First-principles data

* monoclinic Sr8PtAu2N (P2/m): DFT (r2SCAN) cell volume 435.5 Å³, number of atoms in the cell 12
* Cr2SiO6 (P42/mnm): DFT (r2SCAN) conventional cell volume (18 atoms) 159.3 Å³
* cubic Ir2Si (Fm-3m): vdW-DF-cx volume of the conventional unit cell 177.9 Å³, number of atoms in the cell 12
* rhombohedral Al3Sn2F17 (R-3m): DFT (r2SCAN) volume of the unit cell (hexagonal axes) 873.2 Å³, number of formula units Z 3